First-principles data

crystal  space group  case  theory  remark  result
Bi(SO4)F  C2/m  -  r2SCAN  -  avg. Bader charge (Bi) 2.27 e; avg. Bader charge (S) 4.09 e; avg. Bader charge (O) -1.40 e; avg. Bader charge (F) -0.74 e
2D heterostructure WSi2N4/InSe  -  -  HSE06 with r²SCAN's spin-orbit shift  -  theoretical band gap of InSe 2.39 eV; theoretical band gap of WSi2N4 2.73 eV
SrBi2Ta2O9(110) (Cmc21) covered by ZnCN2(110) (I-42d)  -  -  r²SCAN+rVV10 with HSE06 band edges  -  E_v(ZnCN2) - E_v(SrBi2Ta2O9) 1.03 eV; E_c(ZnCN2) - E_c(SrBi2Ta2O9) 2.22 eV
potassium tetraperoxotantalate(V)  I-42m  -  r2SCAN  -  dimensionless Fröhlich coupling strength for electrons 8.31; dimensionless Fröhlich hole–phonon coupling constant 14.1; mean longitudinal optical phonon energy 27 meV
La2Al4Si4ON  P4/mmm  -  MACE-MPA-0 (machine-learned potential)  doubtful: it relaxed to a cell whose proportions differ from the given one's by over 8%; without LO-TO splitting  ω_max(Γ) 1273 cm-1
Ba3LaAlGeO8  Pc  -  HSE06  -  theoretical E_g 5.57 eV
Ba2Ti4O9F2  C2/m  titanium-site aluminum, site 4i at 0.17 0 0.23  r²SCAN with HSE06 band edges  further charges may be stable  acceptor ionization energy (−1/0) 1.13 eV; E_CBM - E(−1/0) 2.98 eV
YAuSi2  P21/m  -  r2SCAN  -  CIELAB lightness L* 79; a* 1; b* value 2; chroma C* 2
TlSbF6  R-3m  electrons  HSE06 with spin–orbit coupling  -  max. power factor/τ (T = 300 K) 12 ×10¹⁰ W/(m K² s); max. power factor/τ (T = 600 K) 30 ×10¹⁰ W/(m K² s); max. power factor/τ (T = 900 K) 45 ×10¹⁰ W/(m K² s)
cobalt tantalum telluride CoTaTe5  Cmcm  -  r²SCAN+rVV10  -  real permittivity ε′ at 633 nm 5.8; imaginary part of the relative permittivity at 633 nm 15
Ca6PdSb2Au3  Immm  -  MACE-MPA-0 (machine-learned potential)  -  isotropic shear modulus μ (Hill approximation) 19.99 GPa; isotropic Young's modulus in the Voigt–Reuss–Hill (VRH) scheme 51.70 GPa; maximum zone-centre vibrational frequency of the computational cell 184.2 cm-1; Ca2PdAu–Ca2SbAu mixing energy (Fm-3m endmembers as reference) 7.675 meV/atom; ν_VRH 0.293; aggregate compressional wave velocity V_P 3.280 km s⁻¹
Pt-Zn compound PtZn8  I4/mmm  on the lattice of PtPd8  PBEsol  -  electronic DOS in a window of about ±0.2 eV centered on the Fermi energy 0.295 states/eV per atom
baghdadite (Ca3ZrSi2O9)  -  -  r²SCANh  -  theoretical smallest valence-to-conduction band separation at the same k-point 6.25 eV
Y2SnN  P63/mmc  (10-10) surface, 15.1 Å film  r2SCAN  -  electronic DOS in a window of about ±0.2 eV centered on the Fermi energy 0.441 states/eV per atom
V2O3F3  P1  -  r²SCAN+U  -  minimum V–O interatomic distance 1.62 angstrom; minimum V–F interatomic distance 1.84 angstrom
strontium dioxide  Immm  -  r²SCAN shifted to the HSE06 gap  -  refractive index in the long-wavelength limit 1.69; ε_∞ 2.85; refractive index n (λ = 589 nm) 1.71; zero-frequency electronic birefringence Δn(0) 0.175; birefringence at a wavelength of 589 nm 0.181; ν_d 54
cerium fluorosulfide  P4/nmm  at 300 K  r2SCAN  -  lattice thermal conductivity (k_L) 4.7 W/mK; κ_L (isotopically pure) 4.7 W/mK; κ_lat (grain size 100 nm) 3.5 W/mK; phononic thermal diffusivity 2.3 mm²/s; C_V per unit volume 2.06 MJ/(m³ K); heat-capacity-weighted anharmonic linewidth-to-frequency ratio in percent 2.3
calcium lanthanum gold silicide CaLaAuSi3  Fmmm  -  r2SCAN  -  density of states at the Fermi level 0.38 per eV per atom
Mg-Ag-Ga compound Mg4Ag3Ga2  C2/m  -  r2SCAN  -  average Bader volume per Mg atom 6.5 Å3; average Bader volume per Ag atom 27.2 Å3; average Bader volume per Ga atom 27.5 Å3
potassium bismuth tin iodide KBiSnI6  P312  -  r²SCAN+rVV10  -  theoretical E_g 2.26 eV
amorphous Fe77B14Ni9 alloy  -  -  r2SCAN  a learned potential made the glass; some cells are partly ordered  harmonic specific heat at 500 K 0.476 J/(g K); harmonic specific heat at 600 K 0.483 J/(g K)
BaS3(101) (P-421m)/AlP(111)A (F-43m) junction  -  -  r²SCAN+rVV10  -  work of separation per unit area 1.23 J m-2; minimum distance across the interface d_min 2.12 angstrom; potential step due to the interface dipole -0.82 eV
silver gold sulfide Ag3AuS2  R32  -  PBEsol  -  lowest optical phonon frequency at Γ (imaginary shown as negative) 41.70 cm-1; direction-averaged optical dielectric constant 9.261; directionally averaged long-wavelength refractive index 3.043
potassium metaphosphate  P213  -  BEEF-vdW, with faces that a learned potential relaxed and DFT didn't  -  energy of formation of a 5 nm nanocrystal based on surface slabs optimised with an ML potential instead of DFT -2.208 eV atom⁻¹